Simulation summary

When CdSe (P63mc) is measured, the cohesive energy is 2.46 eV per atom (Born-Haber cycle). When CdSe (cadmoselite, hexagonal, P63mc) is measured, the density is 5.673 g/cm³ (298 K, X-ray cell volume). r2SCAN+rVV10 predicts that CdSe (space group I432) has a density of 3.60 g/cm³, an energy above competing phases of 249 meV/atom and a cohesive energy of 2.49 eV/atom. r²SCAN predicts that TiCoGe (space group F-43m, No. 216) has a density of 6.70 g/cm³, an energy above competing phases of 121 meV/atom, a cohesive energy of 4.88 eV/atom and a states at Fermi level of 0.88 per eV per atom. r²SCAN gives Rb₅Mn₂O₈(O₂)₂ (space group P-1, No. 2) a density of 3.68 g/cm³ and a cohesive energy of 3.79 eV/atom. r²SCAN predicts that Ca₂HfO₄ (space group Pbam, No. 55) has a density of 5.85 g/cm³, an energy above competing phases of 3 meV/atom and a cohesive energy of 6.67 eV/atom. r²SCAN predicts that YCuS₂ (space group I-42d, No. 122) has a density of 3.89 g/cm³, an energy above competing phases of 219 meV/atom and a cohesive energy of 4.87 eV/atom. r²SCAN gives CaCo₃O₆ (space group Cmcm, No. 63) a density of 4.71 g/cm³, an energy above competing phases of -23 meV/atom, a cohesive energy of 5.07 eV/atom and a states at Fermi level of 0.23 per eV per atom. r2SCAN+rVV10 predicts that amorphous 47.2Ga₂O₃–25.2SnO₂–10.2In₂O₃–17.3ZnO (mol%) (remark: a learned potential made the glass) has a density of 5.768 g/cm³, a Young's modulus of 115.873 GPa, a mean coordination of the cations of 4.878, a mean bond length of 1.970 Å and a formation energy of -1.891 eV/atom. r2SCAN+U gives TiV₂O₇ (space group C2, No. 5) a density of 3.62 g/cm³ and an energy above competing phases of 53 meV/atom.